[r2SCAN meta-GGA] rhombohedral Hf2CoAl3 (R-3m): total spin moment per formula unit = 0.00 μB
[r2SCANh] orthorhombic GaTi4SbO12 (Fdd2): total magnetic moment per formula unit = 0.00 μB
[r2SCAN meta-GGA] tetragonal LiCa10Al (I4/mmm): total spin moment = 0.00 μB/formula unit
[r2SCAN meta-GGA] orthorhombic BaCaMnO4 (Fmm2): net magnetic moment = 0.00 μB/formula unit
[r2SCAN+U] NiIr2O5 (C2/c) (remark: the magnetic order is undecided): total magnetic moment = 1.93 μB/formula unit
[r2SCAN+U] triclinic Na2Ni(SeO4)2 (P-1): total spin moment = 2.00 μB per formula unit
[r2SCAN0] L12 TmPt3 (remark: 4f moments left out): net moment = 0.00 μB/formula unit
[r2SCAN+rVV10] rhombohedral NaGeS2 (R-3m): net moment per formula unit = 0.00 μB
[r2SCAN meta-GGA] tetragonal Ho2MgNi2 (P4/mbm) (remark: 4f moments left out): M_tot = 0.00 μB per formula unit
[r2SCAN+rVV10] monoclinic Ba3CaP2Cl2 (Cm): net moment = 0.00 μB/formula unit
[DFT (PBEsol)] rhombohedral Na3Ca5Bi6 (R3): M_tot = 0.00 μB per formula unit
[HSE12s] tetragonal CoPtNi2Al2 (P4mm) (remark: another spin order may be lower): magnetic moment = 2.15 μB per formula unit